First-principles data

Task: estimate the r2SCAN result for triclinic Cu$_{6}$GeZn$_{2}$ (space group P$\bar{1}$).
Answer: atomic volume 12.3 Å³/atom

Task: estimate the r2SCAN result for BAl2N3 (space group Cc).
Answer: atomic volume 8.8 Å³/atom

Q: What does r2SCAN give for tetragonal BaOTi (space group I4/mmm)?
A: The atomic volume is 19.9 Å³/atom.

Task: estimate the PBEsol result for Tl4SbPBi2 (space group I-4).
Answer: atomic volume 35.7 Å³/atom